{"compound": "Pb2KCl5", "space_group": "P21/c", "method": "revPBE+D3", "remark": "it relaxed far from the starting structure; the highest of several in any direction", "ν_LO(Γ) [cm-1]": 225}
{"compound": "spinel ZnGa2O4", "space_group": "Fd-3m", "method": "PBE0", "remark": "the highest of several", "ν_LO(Γ) [cm-1]": 680}